First-principles data

Task: estimate the optB88-vdW+SOC result for FeMn2V3 (space group P4/mmm).
Answer: density of states within about 0.2 eV of the Fermi level 0.846 states/eV per atom, largest spin moment on one atom 0.492 μB and largest orbital moment on one atom, in size 0.007 μB

Task: estimate the HSE06+SOC result for ZnMg2P2 (space group P3m1).
Answer: undoped Seebeck coefficient (900 K) -450 μV/K

Q: What does r²SCAN give for the (010) surface of Ag2In2SiS6 (space group Cc) (ending in S (out of SiS4) over SiS3 (out of SiS4) and Ag, from the bulk band edges)?
A: The surface electron affinity is 4.93 eV.

Q: What does r²SCAN give for Ir3Rh3Mn2 (space group Pmmm)?
A: The mean Bader basin volume (Mn) is 9.3 Å³, the mean Bader basin volume (Rh) is 14.3 Å³ and the mean Bader basin volume (Ir) is 16.3 Å³.

Task: estimate the r²SCAN result for Mo2SmSbO9 (space group C2/c).
Answer: bulk modulus 50 GPa

Q: What does HSE06 give for VCr3MgTe8 (space group R3m)?
A: The largest spin moment on one atom is 3.337 μB.

Task: estimate the PBEsol result for Zr5In3B (space group P63/mcm).
Answer: resistivity at 300 K of a square wire 8 nm wide 39.2 μΩ cm

Task: estimate the r2SCAN+rVV10 result for Zn3HgTe4 (space group Pmn2_1) (at 300 K).
Answer: frequency below which heat is carried (50%) 22 cm-1 and frequency below which heat is carried (90%) 79 cm-1

Q: What does WC give for the (100) surface plane of Pd2CaPAs (space group I4mm) (6.3 Å film) (remark: doubtful: it includes the strain energy of another functional's geometry)?
A: The surface energy is 1.10 J/m2.

Task: estimate the r2SCAN+rVV10 with HSE06 band edges result for F at the S position in TiHf2S6 (space group C2/m) (site 4i at 0.37 0 0.98, in the growth that favours it most) (remark: further charges may be stable).
Answer: formation energy with Fermi level at valence band top (charge +1) -0.18 eV and formation energy with Fermi level at valence band top (charge 0) 0.77 eV

Task: estimate the r²SCAN result for CeAuSn (space group P63mc).
Answer: electrons per atom (filled shells, Sn 5s) 1.4, band centre from the valence band top (filled shells, Sn 5s) -7.75 eV, electrons per atom (filled shells, Sn 5p) 3.0 and band centre from the valence band top (filled shells, Sn 5p) -2.58 eV

Q: What does r²SCAN give for Al10Mg2La (space group Fmmm)?
A: The states at the Fermi level per eV per atom of its element (La 5d) is 0.77, the states at the Fermi level per eV per atom of its element (La 4f) is 0.17 and the states at the Fermi level per eV per atom of its element (Al 3p) is 0.30.